First-principles data

Formula  Space group  System  Functional  Remark  Result
Rb₂FeCl₂F₂  C2/m, No. 12  -  r2SCAN+U  -  electron DOS mass m_de 0.59 mₑ; CB effective density of states at 300 K 1.1e+19 per cm³; spacing of the two lowest conduction bands in the spin channel of the CBM 0.20 eV; energy offset to the CBM of the other spin channel 0.31 eV; effective mass (holes) 29 mₑ; density of states effective mass of holes 20 mₑ
CuCr₃S₅  Pna2₁, No. 33  -  r2SCAN  the magnetic order is undecided  net magnetization 0.67 μB/atom
CsAgCoCl4  P21/m  -  r2SCAN+U+rVV10  -  hole eff. mass (a direction) 1.6 mₑ; hole mass along the b-axis 10 mₑ
(10-10) Cr₂AlC MAX phase surface  P6₃/mmc, No. 194  terminated by Al (out of Cr₂Al), with 2 Cr (out of Cr₂Al), 2 C, Cr₂Al, Cr₂Al and 2 C beneath  r2SCAN  -  Al surface-atom displacement along the outward normal, referenced to the slab center -0.07 Å